| formula | space group | functional | remark | result |
|---|---|---|---|---|
| green phase BaLu2CuO5 | - | DFT (r2SCAN) | - | total magnetic moment 0.00 μB per formula unit |
| ScTaCo2 | P4/mmm | DFT (r2SCAN) | - | net magnetic moment 2.02 μB/formula unit |
| Sr2VP2O9 | Cc, no. 9 | DFT (r2SCAN) | - | net moment 0.99 μB per formula unit |
| Gd2WBC | P42/mnm, no. 136 | PBE+U | another spin order may be lower | magnetic moment 14.40 μB per formula unit |
| Ti2MnFeIr2Al2 | P-4m2 | rVV10 | - | total magnetic moment per formula unit 0.88 μB |
| 3R-MoS2 | - | r²SCAN+D4 | - | net magnetic moment per formula unit 0.00 μB |
| Y2SiIBr | P3m1, no. 156 | r²SCAN+rVV10 | - | magnetic moment per formula unit 0.00 μB |
| La2CoNiSe6 | R-3 | DFT-PBE | another spin order may be lower | net magnetic moment 0.84 μB/formula unit |
| KCr22S36 | P-1, no. 2 | r²SCAN+U | the magnetic order is undecided | net magnetic moment 61.00 μB per formula unit |
| LaCe2In2 | Imm2, no. 44 | MS-PBEl | another spin order may be lower | magnetic moment 1.90 μB per formula unit |
| Cu10In4Ga5AlS20 | P1, no. 1 | DFT (r2SCAN) | - | total magnetic moment 0.00 μB/formula unit |
| Zr2Co3Sn2 | P-4m2, no. 115 | DFT (r2SCAN) | the magnetic order is undecided | magnetic moment 0.00 μB per formula unit |
| CsBO2 | Cmc21 | r²SCAN+rVV10 | - | net magnetic moment per formula unit 0.00 μB |
| ZnLa2VO6 | R-3, no. 148 | hybrid DFT (HSE06) | another spin order may be lower | magnetic moment 1.0 μB/formula unit |
| monoclinic Cu2GeS3 | Cc | DFT (r2SCAN) | - | total magnetic moment 0.00 μB/formula unit |
| RbTmHfSe4 | P-1 | r²SCAN+rVV10 | 4f moments left out | magnetic moment 0.00 μB/formula unit |
| CsPd2Pt4Si4 | I4/mmm, no. 139 | DFT (r2SCAN) | - | net magnetic moment per formula unit 0.00 μB |
| Ta3VO8 | P2/m, no. 10 | DFT-PBE | another spin order may be lower | total spin moment 2.64 μB per formula unit |
| BaNi3Si2 | C2/m | DFT (r2SCAN) | - | magnetic moment per formula unit 0.00 μB |
| MnRu4Sn3 | I4/mmm, no. 139 | DFT-PBEsol | - | net moment 0.00 μB per formula unit |
| tetragonal BiOBr | - | r²SCAN+rVV10 | - | total magnetic moment 0.00 μB per formula unit |
| Mn9Au2Al5 | P4mm, no. 99 | DFT (r2SCAN) | - | total spin moment 9.80 μB per formula unit |
| NaSn2As2 | R-3m, no. 166 | r²SCAN+rVV10 | - | magnetic moment 0.00 μB per formula unit |
| Ag8NbP7N16 | C2, no. 5 | hybrid DFT (HSE06) | - | net moment 0.00 μB/formula unit |
| Th4C3 | R-3m | r²SCAN+D4 | the magnetic order is undecided | total magnetic moment 0.55 μB/formula unit |
| Ti2RuAl | Fm-3m, no. 225 | DFT-PBEsol | - | net moment 0.00 μB per formula unit |
| orthorhombic La2CuO4 | - | r²SCAN+U | - | magnetic moment 0.00 μB/formula unit |
| TaV3O4(PO4)4 | P4, no. 75 | r²SCAN+U | - | net magnetic moment per formula unit 0.00 μB |
| NaGaI2 | Cmcm, no. 63 | r²SCAN+rVV10 | - | net magnetic moment 0.00 μB/formula unit |
| KNi8Be4P3 | P4/mmm, no. 123 | DFT (r2SCAN) | the magnetic order is undecided | net magnetic moment 0.58 μB per formula unit |
| CeRh2In | Fm-3m, no. 225 | DFT-PBE | - | total spin moment per formula unit 0.4 μB |
| TiFe3Si2 | P-3m1, no. 164 | DFT (r2SCAN) | - | magnetic moment per formula unit 0.00 μB |